yttrium manganese boride YMn3B2 (space group No. 191), (20-21)-oriented surface
functional: r2SCAN
electron work function: 3.6 eV

europium palladium antimonide EuPd2Sb2 (space group No. 129), (101)-oriented surface, top layer half a plane of Eu, then PdSb
functional: r2SCAN
electron work function: 3.4 eV

strontium rhodium nitride Sr2RhN (space group No. 123), (001)-oriented surface, top layer Sr2N, then Rh
functional: r2SCAN+rVV10
electron work function: 2.7 eV

Ti-Mo-Ir compound Ti4MoIr3 (space group No. 139), (100)-oriented surface, 8.8-Å-thick slab
functional: HSE06
electron work function: 4.7 eV

(10-10) NiAs-type VP surface (space group No. 194), top layer P, then 2 V
functional: r2SCAN
electron work function: 5.0 eV

vanadium cobalt beryllium boride V3CoBe3B2 (space group No. 189), (10-11)-oriented surface, spin polarisation off
functional: r2SCAN
electron work function: 4.4 eV

Pd-Au-In compound Pd2Au4In3, (001) film, ~8 Å thick, indexed on the ordered crystal's axes
functional: BEEF-vdW
electron work function: 4.8 eV

Y-Cu-Au compound YCu4Au (space group No. 216), (100)-oriented surface, top layer half a plane of Cu, then Au
functional: r2SCAN
electron work function: 4.3 eV

(111) antiperovskite Ti3AlN surface, top layer half a plane of N, then Ti3Al
functional: r2SCAN
electron work function: 4.7 eV

silver lead oxide Ag5Pb2O6 (space group No. 162), (10-10)-oriented surface, top layer Pb, then 2 O
functional: r2SCAN
electron work function: 5.2 eV

scandium iridium germanide Sc4Ir7Ge6 (space group No. 229), (100)-oriented surface, top layer Ge, then Ir5Ge4
functional: r2SCAN
electron work function: 4.9 eV

In4AsSb3 (space group C2/m), (010) surface, 8.3 Å film
functional: HSE06
electron work function: 4.7 eV

Ho-Au compound HoAu (space group No. 63), (010)-oriented surface
functional: r2SCAN
electron work function: 3.4 eV

Mg-Sc-Au-In compound MgSc2Au4In, (11-20) film, roughly 12 Å in thickness, a {110} face of the cubic parent, outermost indium substituted with tin
functional: PBEsol
electron work function: 4.0 eV

titanium vanadium germanide Ti3V2Ge3 (space group No. 193), (10-12)-oriented surface
functional: r2SCAN
electron work function: 4.3 eV

LaSi (space group Cmcm), (100) surface, ending in LaSi over LaSi
functional: r2SCAN
electron work function: 3.2 eV

Rh5Pd (space group P4/mmm), (110) surface, 3.8 Å film
functional: r2SCAN
electron work function: 5.1 eV

sodium tantalum nitride NaTa3N5 (space group No. 63), (010)-oriented surface
functional: r2SCAN
electron work function: 2.0 eV

nickel silicide NiSi64 (space group No. 215), (100)-oriented surface, top layer NiSi8, then 8 Si
functional: r2SCAN
electron work function: 4.8 eV

(100) L21 GdAg2In surface, top layer 2 Ag, then GdIn
functional: r2SCAN
electron work function: 4.1 eV

Hf-Pd-Ag-In compound HfPdAgIn (space group No. 216), (110)-oriented surface, 4.7-Å-thick slab
functional: PBEsol
electron work function: 4.3 eV

Sc2TcNi (space group P4/mmm), (113) surface
functional: r2SCAN
electron work function: 3.2 eV

Au-Cd compound Au2Cd3 (space group No. 63), (110)-oriented surface
functional: r2SCAN
electron work function: 4.3 eV

Ti-Fe-Ir-Ga compound TiFeIrGa (space group No. 216), (110)-oriented surface, 8.4-Å-thick slab
functional: vdW-DF2
electron work function: 4.9 eV